Simulation summary

Cs2SrMnI5Br [I4mm, no. 107] | r2SCAN meta-GGA | unit cell volume: 882.4 Å³ | number of atoms in the cell: 20 | volume per atom: 44.12 Å³
Ba2SrAl2As4 [C2/m, no. 12] | HSE06 hybrid DFT | unit cell volume (Z = 2): 509.7 Å³ | volume per atom: 28.32 Å³
thortveitite-type In2Si2O7 | PET-OMat-S (machine-learned potential) | unit cell volume (22 atoms): 273.3 Å³
YAl3O6 [Cmcm] | r2SCAN meta-GGA | unit cell volume: 436.8 Å³ | number of formula units Z: 4
ilmenite-type MgSnO3 [R-3] | DFT (PBE) | unit cell volume (hexagonal axes, Z = 6): 351.4 Å³
PbSn2ZnS4 [P4mm] | SOGGA | unit cell volume: 178.0 Å³ | number of formula units Z: 1
antiferrodistortive SrTiO3 | r2SCAN meta-GGA | unit cell volume (20 atoms): 238.3 Å³
V5MoSi2 [P-4m2, no. 115] | r2SCAN meta-GGA | unit cell volume: 104.6 Å³ | number of formula units Z: 1